Calculated properties

r2SCAN meta-GGA gives trigonal Ba₆PtTi₅O₁₈ (P3m1, No. 156) a G-modulus of 73.3 GPa, a Young's modulus E of 185 GPa, a Poisson ratio (ν) of 0.26, a crystallographic density D_x of 6.41 g/cc, a bulk modulus of elasticity of 131 GPa and an elastic anisotropy index Aᵁ of 0.17.